DFT results

At the DFT-r2SCAN level, BaPd2Sn5 intermetallic (Immm) shows a mean Bader basin volume (Ba) of 29.5 Å³, a mean Bader basin volume (Pd) of 22.4 Å³ and a mean Bader basin volume (Sn) of 26.8 Å³.
At the r2SCAN+rVV10 level, C10H11NOS (P-1) shows a distance to the next valence band of 0.12 eV.
According to r2SCAN+U, the strontium aluminum vanadium oxide Sr2AlV2O9 (P2_1/m) has a bulk modulus of 54 GPa.
At the r2SCAN+rVV10 level, Y2In3SnTe6 (C2/m) shows a states at the Fermi level per eV per atom of its element (Y 4d) of 0.27, a states at the Fermi level per eV per atom of its element (In 5s) of 0.33, a states at the Fermi level per eV per atom of its element (In 5p) of 0.039, a states at the Fermi level per eV per atom of its element (Sn 5s) of 0.18, a states at the Fermi level per eV per atom of its element (Sn 5p) of 0.17 and a states at the Fermi level per eV per atom of its element (Te 5s) of 0.015.
At the DFT-HSE06 level, the nickel vanadium tantalum oxide Ni2VTaO6 (R3) shows an energy of formation of -2.3 eV per atom.
According to DFT-r2SCAN, Zn2K2Si8O19 (C2) (300 K) has a cubic forces at classical thermal displacements percent of harmonic of 13.
According to DFT-HSE06, the strontium platinum oxide Sr2Pt3O9 (I23) has a calculated gap of one spin of 3.65 eV.
At the r2SCAN+rVV10 level, trigonal La2O3(0001) with a hexagonal V2AlC(0001) overlayer (remark: this method failed a lab check: work of separation) shows a work of separation of 1.86 J/m².
According to DFT-r2SCAN, CaSnIrO6 (P-31c) (at 300 K) has a lattice thermal conductivity within one 100 nm grain (a) of 6.1 W/(m K), a lattice thermal conductivity within one 100 nm grain (b) of 6.1 W/(m K) and a lattice thermal conductivity within one 100 nm grain (c) of 2.5 W/(m K).
At the DD-RSH-CAM level, H_i in monoclinic Ti3Bi4O12 shows a transition level above valence band (+1/0) of 3.04 eV.
At the DFT-r2SCAN level, Sb-121 Moessbauer spectrometry of strontium rhodium antimonide SrRh2Sb2 (C2/m) shows an isomer shift against InSb (Sb) of 0.93 mm/s, a quadrupole coupling (Sb) of -10.14 mm/s, a field gradient Vzz (Sb) of 23.1 ×10²¹ V/m² and a field gradient's asymmetry (Sb) of 0.12.
According to DFT-r2SCAN, PtPd6CaSr2B2 (R-3m) has a states at the Fermi level per eV per atom of its element (Sr 4d) of 0.18, a states at the Fermi level per eV per atom of its element (Ca 3d) of 0.075, a states at the Fermi level per eV per atom of its element (Pd 4d) of 0.082, a states at the Fermi level per eV per atom of its element (Pt 5d) of 0.12 and a states at the Fermi level per eV per atom of its element (B 2p) of 0.24.
At the r2SCAN+rVV10 level, Sn-119 Moessbauer spectrometry of Ba2Pd4SnBi3 intermetallic (P-4m2) shows an isomer shift against CaSnO3 or SnO2 (Sn) of 2.11 mm/s, a quadrupole splitting (Sn) of 1.20 mm/s, a field gradient Vzz (Sn) of -14.5 ×10²¹ V/m² and a field gradient's asymmetry (Sn) of 0.00.
At the DFT-r2SCAN level, the yttrium ruthenium indium silicide Y3RuIn3Si2 (P-62m) shows a mean Bader basin volume (Y) of 16.4 Å³, a mean Bader basin volume (Ru) of 23.7 Å³, a mean Bader basin volume (In) of 22.2 Å³ and a mean Bader basin volume (Si) of 28.0 Å³.
According to r2SCAN+rVV10, the sodium cerium manganese selenide Na4Ce3MnSe8 (R-3m) has an electrons per atom (filled shells, Ce 5d) of 1.9, an electrons per atom (filled shells, Ce 4f) of 1.2, an electrons per atom (filled shells, Mn 3d) of 5.3, a band centre from the Fermi level (filled shells, Mn 3d) of -3.16 eV and an electrons per atom (filled shells, Se 4p) of 4.8.
According to r2SCAN+U, CsWP2O8 (C2/m) has a mean electron mass of 2.80 electron masses.
According to r2SCAN+rVV10, amorphous Al2O3/CaO-doped SiO2 (12.4 mol% Al2O3 and 5.6 mol% CaO) (remark: a learned potential made the glass) has a density of 2.418 g/cm³, a Young's modulus of 73.9 GPa, a mean coordination of the cations of 4.15, a mean bond length of 1.719 Å and a formation energy of -3.02 eV/atom.
According to AMSET without the carriers' screening of phonons (r2SCAN's bands fitted to HSE06's, with spin-orbit coupling), the thallium titanium oxide Tl2TiO3 (Pnma) has a share of polar phonons in the pure crystal's scattering of holes at 300 K of 94 %, a ratio of the best axis's peak power factor with holes at 300 K by AMSET to the worst axis's at that doping of 5.0, a peak power factor with holes at 300 K by AMSET along the best axis of 6.6 μW/(cm K²), a conductivity with 10¹⁹ holes per cm³ at 300 K by AMSET of 3 S/cm and a mobility with 10¹⁹ holes per cm³ at 300 K by AMSET of 2 cm²/(V s).
According to DFT-r2SCAN, LaBS3 (P21/m) has a volume of 22 Å³ per atom.
At the DFT-r2SCAN level, the titanium manganese germanide TiMn6Ge6 (P6/mmm) shows a reflectance (450 nm) of 49 %, a reflectance (550 nm) of 53 %, a reflectance (633 nm) of 56 % and a reflectance (650 nm) of 56 %.
According to r2SCAN with HSE06 band edges, the AlMo–amorphous HfO2 interface (remark: a learned potential made the glass; doubtful) has a hole barrier of 4.18 eV.
At the DFT-r2SCAN level, the calcium yttrium sulfide Ca5Y3S8 (R-3m) shows an interband ε2 (0.5 eV) of 11, an interband ε2 (0.75 eV) of 2.4, an interband ε2 (1 eV) of 2.0, an interband ε2 (1.25 eV) of 1.7, an interband ε2 (1.5 eV) of 1.3 and an interband ε2 (2 eV) of 0.60.
According to r2SCAN+U, the strontium cobalt manganese oxide Sr3CoMn2O9 (C2/m) has an interband ε2 (3 eV) of 4.9 and an interband ε2 (5 eV) of 2.9.
According to r2SCAN+rVV10, SnIn2GeBr6 (P4mm) has an energy above hull of 159 meV/atom, a cohesive energy of 2.82 eV/atom, a density of 4.16 g/cm³ and a formation energy with spin-orbit coupling of -0.638 eV/atom.
At the DFT-r2SCAN level, the iron cobalt germanide Fe6CoGe (R-3m) shows a plasma frequency of 5.31 eV, a rms Fermi velocity of 4.79 ×10⁵ m/s, a resistivity times mean free path of 11.1 ×10⁻¹⁶ Ω m², a lowest plasma frequency of 5.05 eV, a highest plasma frequency of 5.44 eV and a resistivity times mean free path along best axis of 10.4 ×10⁻¹⁶ Ω m².
At the r2SCAN+rVV10 level, VNi intermetallic (Pm-3m) shows a net moment of 1.2 μB per atom.
According to r2SCAN with HSE06 band edges, interstitial H in Li2O2 (C2/m) (remark: further charges may be stable) has a transition level above valence band (0/-1) of 2.21 eV and a transition level below conduction band (0/-1) of 2.69 eV.
According to r2SCAN+rVV10, Hg2IrF6 (P42/mnm) has a nearest neighbours (Ir–F) of 1.90 Å and a nearest neighbours (Hg–F) of 2.37 Å.
According to r2SCAN+U, a (0 0 1) slab of NiSeO3 (Pnma) (top layer O, then 2 O) has a moment within spheres of topmost atoms (Ni) of 1.64 μB.
According to r2SCAN+rVV10, Ba2GeTe2S2 (P2_1/m) has a highest phonon frequency of 389 cm-1, a highest longitudinal phonon frequency at gamma of 389 cm-1, a mean phonon frequency of 140 cm-1, a Debye temperature of the mean phonon frequency of 269 K, a widest phonon gap of 96 cm-1 and a zero point energy of 26.0 meV/atom.
According to DFT-r2SCAN, GaZnON (Pmc2_1) has an energy of formation of -1.1 eV per atom.
According to DFT-r2SCAN, CuLa3O2S3 (Pnma) (300 K) has a cubic forces at classical thermal displacements percent of harmonic of 16, a four phonon percent of heat carrying phonons scattering of 7 and a tunnelling percent of conductivity of 9.